First-principles data

r2SCAN predicts that Zr7HfC4As (space group #160) has a unit cell volume (hexagonal axes, 39 atoms) of 690.2 Å³. HSE06 predicts that Sn5SSe2Te2 (space group #107) has a conventional cell volume of 586.4 Å³ and a number of formula units Z of 2. r2SCAN+D4 gives Mg3BeTeS3 (space group #160) a unit cell volume (hexagonal axes) of 538.4 Å³, a number of atoms in the cell of 24 and a volume per atom of 22.43 Å³. PET-OMat-S (machine-learned potential) predicts that TlCs4ICl4 (space group #87) has a cell volume of 903.7 Å³ and a number of atoms in the cell of 20. MACE-MPA-0 (machine-learned potential) gives Au7Si (space group #225) a volume of the unit cell of 571.4 Å³ and a number of atoms in the cell of 32. revPBE+D3(BJ) gives BeCd2SeTe2 (space group #156) a cell volume (6 atoms) of 164.2 Å³. vdW-DF-cx predicts that CoInNi (space group P3m1) has a volume of the unit cell (3 atoms) of 42.85 Å³. r2SCAN predicts that ZrPd2 (space group I4/mmm) has a unit cell volume (6 atoms) of 103.1 Å³. SevenNet-l3i5 (machine-learned potential) predicts that CuMg2As2O8 (space group #2) has a volume of the conventional unit cell of 164.0 Å³ and a number of formula units Z of 1. r2SCAN gives Al2Co3Mn (space group #123) a cell volume (6 atoms) of 69.05 Å³. PBEsol predicts that C15 Fe2Zr (space group #227) has a volume of the unit cell (Z = 8) of 331.9 Å³. HSE06 predicts that NbSc2NaN4 (space group #42) has a unit cell volume of 367.8 Å³ and a number of formula units Z of 4. r2SCAN predicts that CdLi3 (space group #221) has a volume of the conventional unit cell of 74.12 Å³, a number of formula units Z of 1 and a volume per atom of 18.53 Å³. r2SCAN gives ScLiO2 (space group #141) a cell volume V (Z = 4) of 162.1 Å³. PBEsol, at 300 K with vibrations, on the crystal relaxed again in that gives rock-salt ZrC (space group #225) a cell volume of 102.6 Å³ and a number of formula units Z of 4. LDA gives Al3B5N8 (space group #6) a unit cell volume (Z = 1) of 151.4 Å³. r2SCAN gives Ni2WTiSi2 (space group #11) a unit cell volume (12 atoms) of 152.8 Å³. r2SCAN gives MnFe4Si3 (space group Im-3m) a cell volume of 166.1 Å³ and a number of atoms in the cell of 16. r2SCAN predicts that VGaS4 (space group #30) has a unit cell volume (12 atoms) of 214.5 Å³. PET-OMat-S (machine-learned potential) predicts that GaNiMo (space group #74) has a unit cell volume of 159.1 Å³ and a number of atoms in the cell of 12. r2SCAN+rVV10 predicts that MoY2O6 (space group #68) has a unit cell volume (Z = 4) of 457.9 Å³ and a volume per atom of 12.72 Å³. PBE predicts that GaScN2 (space group #156) has a unit cell volume of 105.3 Å³, a number of atoms in the cell of 8 and a volume per atom of 13.16 Å³. r2SCAN+rVV10 gives La2ThC2 (space group P-3m1) a unit cell volume of 122.7 Å³, a number of atoms in the cell of 5 and a volume per atom of 24.54 Å³. MACE-MPA-0 (machine-learned potential) predicts that Ti2MgSrO6 (space group #107) has a unit cell volume (20 atoms) of 276.0 Å³.